MgCd₅Te₆ (magnesium cadmium telluride) (space group C222); HSE06; d_max from Cd to its first coordination shell 2.843 Å